Simulation summary

Compound  Symmetry  Theory  Average altermagnetic spin splitting (PBE) [eV]  Largest altermagnetic band splitting calculated with PBE [eV]  Maximum local magnetic moment (PBE) [Bohr magnetons]
monoclinic CrH₄Na  P2₁, No. 4  PBE, unrelaxed  0.043  0.26  1.99